First-principles data

| crystal | space group | theory | remark | total spin moment [μB/formula unit] |
|---|---|---|---|---|
| Co16Ir3 | P-3m1 | r²SCAN | the magnetic order is undecided | 30.41 |
| Ce2Ir7 | R-3m | r²SCAN | - | 0.23 |
| Cl2NbS2 | C2/m | optB86b-vdW | - | 0.00 |
| FeO4Os | I41md | r²SCAN+U | - | 0.00 |
| La2AlCl | I41/amd | r²SCAN+rVV10 | - | 0.00 |
| GaPt2 | Fm-3m | r²SCAN | - | 0.00 |
| Au3CuV2 | Pm | r²SCAN | another spin order may be lower | 3.90 |
| Ni2PdPt | Cmmm | r²SCAN | - | 2.43 |
| TaB | Cmcm | GGA-PBEsol | - | 0.00 |
| NaNb6Te8 | P-3 | r²SCAN+rVV10 | - | 0.00 |
| NPtTaTi2 | P4/mmm | r²SCAN | - | 0.96 |
| In2NSc4 | Cmmm | r²SCAN+rVV10 | the magnetic order is undecided | 0.00 |
| Ca8Cr7SbF40 | P-1 | r²SCAN+U | the magnetic order is undecided | 3.00 |
| L12 FeNi3 | Pm-3m | GGA-PBE | - | 4.80 |
| Ag5Pb2O6 | C2/m | r²SCAN | - | 1.00 |
| Be2GeN4Si | I-42m | r²SCAN | - | 0.00 |
| Ba3Br2Fe2O5 | I4/mmm | r²SCAN | - | 0.00 |
| C2CoLiO6 | R-3 | r²SCAN+U | - | 0.00 |
| Ni8Zn | I4/mmm | SOGGA | - | 3.64 |
| BC7La | Cmcm | r²SCAN | - | 0.00 |
| Sr3TiTa2O9 | C2/m | r²SCAN+U | - | 0.00 |
| Ag2CeCl8Cu | P-1 | r²SCAN+U+rVV10 | - | 0.00 |
| Co2Pd | P-3m1 | r²SCAN | - | 4.07 |
| HgO4SbV | P4322 | PBE+U | - | 0.00 |